compound	space group	theory	result
Mo2P3	C2/m	HISS	volume of the conventional unit cell 302.2 Å³; number of formula units Z 4
Mg₁₄ZrZn intermetallic	P6̄m2	r2SCAN meta-GGA	unit cell volume 349.8 Å³; number of atoms in the cell 16
La₂Ir₂Cu intermetallic	Immm	r2SCAN meta-GGA	cell volume V (10 atoms) 213.9 Å³; volume per atom 21.39 Å³
Sc3Ti2Ta2AlB8C2	P-6m2	r²SCAN+rVV10	unit cell volume (Z = 1) 192.2 Å³; volume per atom 10.68 Å³
B2AsSb	P3m1	revPBE	volume of the conventional unit cell (Z = 1) 65.27 Å³
C14 HfAl2	P63/mmc	revTPSS	cell volume V (12 atoms) 203.2 Å³
YV₃Co₃Sn₆ intermetallic	P6mm	r2SCAN meta-GGA	unit cell volume (Z = 1) 229.6 Å³
potassium bismuth hafnium oxide KBiHf₂O₆	R3	PET-MAD-S 1.6 (machine-learned potential)	cell volume V (hexagonal axes) 420.9 Å³; number of formula units Z 3